DFT results

We ran r²SCAN on the crystalline ScZrC₂–a-Al₂O₃ interface (remark: a learned potential made the glass) and found that its work function Φ of the detached electrode is 4.277 eV and its unrelaxed W_sep is 3.759 J m⁻².
We ran r²SCAN on the Ta₃Si–a-HfO₂ interface (remark: a learned potential made the glass) and found that its work function Φ of the detached electrode is 3.97 eV and its unrelaxed W_sep is 2.60 J m⁻².
When the crystalline Ru–a-Al₂O₃ interface, with 2 interfacial O atoms per nm² is calculated with r²SCAN (remark: a learned potential made the glass), the work function Φ of the detached electrode is 5.288 eV and the unrelaxed W_sep is 1.323 J m⁻².
We ran r²SCAN on crystalline Zr3Hf on amorphous ZrO2 with 7 O/nm² between them (remark: a learned potential made the glass) and found that its work function Φ of the detached electrode is 3.581 eV and its unrelaxed W_sep is 3.308 J m⁻².
We ran r²SCAN on crystalline RuTi on amorphous HfO2 with 7 O/nm² between them (remark: a learned potential made the glass) and found that its work function Φ of the detached electrode is 4.096 eV and its unrelaxed W_sep is 2.616 J m⁻².
We ran r²SCAN on the SnTi–a-HfO₂ interface (remark: a learned potential made the glass) and found that its work function Φ of the detached electrode is 3.781 eV and its unrelaxed W_sep is 1.521 J m⁻².
We ran r²SCAN on the GaPt–a-Al₂O₃ interface (remark: a learned potential made the glass) and found that its work function Φ of the detached electrode is 4.49 eV and its unrelaxed W_sep is 1.11 J m⁻².